compound & symmetry & theory & result \\
\hline
Sn$_2$Cu$_2$Mg$_2$Sr & R$\bar{3}$m & DFT (r2SCAN) & zz component of the Sn electric-field-gradient tensor in its principal axis system 2.07 ×10²¹ V/m²; tin electric field gradient (EFG) asymmetry parameter 0.00 \\
Zn$_6$Pt$_2$Mg & C2/m & DFT (r2SCAN) & zz component of the Mg electric-field-gradient tensor in its principal axis system 2.07 ×10²¹ V/m²; magnesium electric field gradient (EFG) asymmetry parameter 0.03; Mg quadrupolar coupling constant C$_Q$ (absolute value) 9.94 MHz; max. NQR freq. (Mg) 2.98 MHz \\
RuKRbCl$_6$ & P312 & r²SCAN+rVV10 & zz component of the Cl electric-field-gradient tensor in its principal axis system 18.8 ×10²¹ V/m²; chlorine electric field gradient (EFG) asymmetry parameter 0.24; Cl quadrupolar coupling constant C$_Q$ (absolute value) 37.1 MHz; max. NQR freq. (Cl) 18.7 MHz \\
ScAg4In & P6/mmm & DFT (r2SCAN) & zz component of the In electric-field-gradient tensor in its principal axis system -14.6 ×10²¹ V/m²; indium electric field gradient (EFG) asymmetry parameter 0.00; In quadrupolar coupling constant C$_Q$ (absolute value) 272 MHz; max. NQR freq. (In) 45.3 MHz \\
MgCN$_2$ (magnesium carbodiimide) & P6$_3$/mmc & DFT (r2SCAN) & zz component of the N electric-field-gradient tensor in its principal axis system 1.98 ×10²¹ V/m²; nitrogen electric field gradient (EFG) asymmetry parameter 0.00; N quadrupolar coupling constant C$_Q$ (absolute value) 0.977 MHz; max. NQR freq. (N) 0.733 MHz \\
Sn$_2$CoTa$_6$ & P$\bar{6}$2m & DFT (r2SCAN) & zz component of the Co electric-field-gradient tensor in its principal axis system -1.61 ×10²¹ V/m²; cobalt electric field gradient (EFG) asymmetry parameter 0.00; Co quadrupolar coupling constant C$_Q$ (absolute value) 16.3 MHz; max. NQR freq. (Co) 3.50 MHz; zz component of the Sn electric-field-gradient tensor in its principal axis system 9.11 ×10²¹ V/m²; tin electric field gradient (EFG) asymmetry parameter 0.00 \\
GaInCa & P$\bar{6}$m2 & DFT (r2SCAN) & zz component of the In electric-field-gradient tensor in its principal axis system 6.07 ×10²¹ V/m²; indium electric field gradient (EFG) asymmetry parameter 0.00; In quadrupolar coupling constant C$_Q$ (absolute value) 113 MHz; max. NQR freq. (In) 18.9 MHz; zz component of the Ga electric-field-gradient tensor in its principal axis system 2.76 ×10²¹ V/m²; gallium electric field gradient (EFG) asymmetry parameter 0.00 \\
SnCdNa$_2$ & P6$_3$/mmc & DFT (r2SCAN) & zz component of the Sn electric-field-gradient tensor in its principal axis system -3.67 ×10²¹ V/m²; tin electric field gradient (EFG) asymmetry parameter 0.00 \\
CaPd7 & Fm-3m & DFT (r2SCAN) & zz component of the Ca electric-field-gradient tensor in its principal axis system 0.00 ×10²¹ V/m² \\
SnAg$_2$Te$_2$S & Cmc2$_1$ & r²SCAN+rVV10 & zz component of the Ag electric-field-gradient tensor in its principal axis system 3.00 ×10²¹ V/m²; silver electric field gradient (EFG) asymmetry parameter 0.35; zz component of the Sn electric-field-gradient tensor in its principal axis system -14.5 ×10²¹ V/m²; tin electric field gradient (EFG) asymmetry parameter 0.46; zz component of the Te electric-field-gradient tensor in its principal axis system 50.1 ×10²¹ V/m²; tellurium electric field gradient (EFG) asymmetry parameter 0.02 \\
SrTaO2N & C2221 & DFT (r2SCAN) & zz component of the Sr electric-field-gradient tensor in its principal axis system 3.25 ×10²¹ V/m²; strontium electric field gradient (EFG) asymmetry parameter 0.37; Sr quadrupolar coupling constant C$_Q$ (absolute value) 24.0 MHz; max. NQR freq. (Sr) 3.95 MHz; zz component of the Ta electric-field-gradient tensor in its principal axis system 13.8 ×10²¹ V/m²; tantalum electric field gradient (EFG) asymmetry parameter 0.38 \\
CoIr3 & R-3m & DFT (r2SCAN) & zz component of the Co electric-field-gradient tensor in its principal axis system -1.83 ×10²¹ V/m²; cobalt electric field gradient (EFG) asymmetry parameter 0.00; Co quadrupolar coupling constant C$_Q$ (absolute value) 18.5 MHz; max. NQR freq. (Co) 3.97 MHz \\
Zn$_4$AuPt$_3$Ca$_2$ & P$\bar{4}$m2 & DFT (r2SCAN) & zz component of the Ca electric-field-gradient tensor in its principal axis system 1.94 ×10²¹ V/m²; calcium electric field gradient (EFG) asymmetry parameter 0.16; Ca quadrupolar coupling constant C$_Q$ (absolute value) 1.92 MHz; max. NQR freq. (Ca) 0.410 MHz \\
Sn$_2$Al$_3$CuLa$_3$ & P$\bar{6}$2m & DFT (r2SCAN) & zz component of the La electric-field-gradient tensor in its principal axis system 5.31 ×10²¹ V/m²; lanthanum electric field gradient (EFG) asymmetry parameter 0.51; La quadrupolar coupling constant C$_Q$ (absolute value) 26.4 MHz; max. NQR freq. (La) 5.51 MHz; zz component of the Cu electric-field-gradient tensor in its principal axis system -1.01 ×10²¹ V/m²; copper electric field gradient (EFG) asymmetry parameter 0.00 \\
Co$_2$Y$_5$Te$_2$ & Cmcm & r²SCAN+rVV10 & zz component of the Te electric-field-gradient tensor in its principal axis system 4.87 ×10²¹ V/m²; tellurium electric field gradient (EFG) asymmetry parameter 0.63 \\
WSeS (tungsten sulfide selenide) & P$\bar{6}$m2 & r²SCAN+rVV10 & zz component of the Se electric-field-gradient tensor in its principal axis system -7.34 ×10²¹ V/m²; selenium electric field gradient (EFG) asymmetry parameter 0.00; zz component of the S electric-field-gradient tensor in its principal axis system -5.24 ×10²¹ V/m²; sulfur electric field gradient (EFG) asymmetry parameter 0.00; S quadrupolar coupling constant C$_Q$ (absolute value) 8.79 MHz; max. NQR freq. (S) 4.40 MHz \\